formula & space group & functional & result \\
\hline
Ba$_{2}$MnTaO$_{6}$ & I4/mmm, No. 139 & r2SCAN+U & density-of-states mass of conduction electrons 2.2 m₀; N$_{c}$ at 300 K 8.2e+19 cm⁻³; E(next same-spin CB) − E(lowest CB) 1.56 eV; hole effective mass m$_{h}$* 0.77 m₀; m$_{dh}$* 1.9 m₀; effective density of states for holes at T = 300 K 6.4e+19 cm⁻³ \\
Ca$_{2}$PbZrO$_{6}$ & R3, No. 146 & r2SCAN & density-of-states mass of conduction electrons 1.5 m₀; N$_{c}$ at 300 K 4.7e+19 cm⁻³; energy difference between the first and second conduction bands 2.89 eV; hole effective mass m$_{h}$* 4.5 m₀; m$_{dh}$* 14 m₀; effective density of states for holes at T = 300 K 1.3e+21 cm⁻³ \\
ZnBe$_{2}$Se$_{3}$ & Cc, No. 9 & r2SCAN & density-of-states mass of conduction electrons 0.44 m₀; N$_{c}$ at 300 K 7.4e+18 cm⁻³; energy difference between the first and second conduction bands 0.73 eV; hole effective mass m$_{h}$* 0.63 m₀; m$_{dh}$* 1.3 m₀; effective density of states for holes at T = 300 K 3.5e+19 cm⁻³ \\
AgHg2AlTe4 & I-42m & r2SCAN+rVV10 & density-of-states mass of conduction electrons 0.060 m₀; N$_{c}$ at 300 K 3.7e+17 cm⁻³; energy difference between the first and second conduction bands 1.94 eV; hole effective mass m$_{h}$* 0.64 m₀; m$_{dh}$* 1.8 m₀; effective density of states for holes at T = 300 K 5.9e+19 cm⁻³ \\
K3Sr2USe6 (potassium strontium uranium selenide) & C2/m, monoclinic & r2SCAN+rVV10 & density-of-states mass of conduction electrons 6.2 m₀; N$_{c}$ at 300 K 3.9e+20 cm⁻³; E(next same-spin CB) − E(lowest CB) 0.01 eV; m$_{dh}$* 21 m₀; effective density of states for holes at T = 300 K 2.5e+21 cm⁻³; ΔE to next VB (same spin) 0.19 eV \\
PrBi$_{2}$O$_{4}$Cl & P4/mmm, No. 123 & r2SCAN & density-of-states mass of conduction electrons 0.32 m₀; N$_{c}$ at 300 K 4.5e+18 cm⁻³; energy difference between the first and second conduction bands 2.23 eV; hole effective mass m$_{h}$* 1.2 m₀; m$_{dh}$* 2.5 m₀; effective density of states for holes at T = 300 K 1e+20 cm⁻³ \\
C$_{6}$H$_{15}$N$_{3}$O$_{9}$ & P2$_{1}$, No. 4 & r2SCAN+rVV10 & density-of-states mass of conduction electrons 15 m₀; N$_{c}$ at 300 K 1.5e+21 cm⁻³; energy difference between the first and second conduction bands 0.00 eV; hole effective mass m$_{h}$* 3.1 m₀; m$_{dh}$* 6.0 m₀; effective density of states for holes at T = 300 K 3.7e+20 cm⁻³ \\
Rb$_{2}$FeSnCl$_{6}$ & Immm, No. 71 & r2SCAN+U+rVV10 & density-of-states mass of conduction electrons 2.4 m₀; N$_{c}$ at 300 K 9.6e+19 cm⁻³; E(next same-spin CB) − E(lowest CB) 0.16 eV; hole effective mass m$_{h}$* 0.99 m₀; m$_{dh}$* 1.8 m₀; effective density of states for holes at T = 300 K 6.3e+19 cm⁻³ \\
(N$_{2}$H$_{6}$)(AsF$_{3}$)F$_{2}$ & Ama2, No. 40 & r2SCAN+rVV10 & density-of-states mass of conduction electrons 1.7 m₀; N$_{c}$ at 300 K 5.4e+19 cm⁻³; energy difference between the first and second conduction bands 0.00 eV; hole effective mass m$_{h}$* 4.9 m₀; m$_{dh}$* 7.2 m₀; effective density of states for holes at T = 300 K 4.8e+20 cm⁻³ \\
Cs$_{3}$LaCe$_{2}$Te$_{6}$ & C2/m, No. 12 & r2SCAN+rVV10 & density-of-states mass of conduction electrons 23 m₀; N$_{c}$ at 300 K 2.7e+21 cm⁻³; E(next same-spin CB) − E(lowest CB) 0.00 eV; m$_{dh}$* 28 m₀; effective density of states for holes at T = 300 K 3.7e+21 cm⁻³; ΔE to next VB (same spin) 0.82 eV \\
CaAs$_{2}$O$_{6}$ & P6$_{3}$/mcm, No. 193 & r2SCAN & density-of-states mass of conduction electrons 0.51 m₀; N$_{c}$ at 300 K 9.2e+18 cm⁻³; energy difference between the first and second conduction bands 0.68 eV; hole effective mass m$_{h}$* 3.7 m₀; m$_{dh}$* 10 m₀; effective density of states for holes at T = 300 K 8.2e+20 cm⁻³ \\
Li$_{5}$RuO$_{5}$ & C2/m, No. 12 & r2SCAN & density-of-states mass of conduction electrons 8.9 m₀; N$_{c}$ at 300 K 6.6e+20 cm⁻³; E(next same-spin CB) − E(lowest CB) 0.01 eV; hole effective mass m$_{h}$* 5.3 m₀; m$_{dh}$* 6.5 m₀; effective density of states for holes at T = 300 K 4.2e+20 cm⁻³ \\